Formula	Symmetry	Functional	Result
CsCl-type PbLi	-	DFT-PBE	unit cell volume (Z = 1) 45.44 Å³
VWSiGe3	Amm2, no. 38	DFT (r2SCAN)	unit cell volume 172.3 Å³; number of formula units Z 2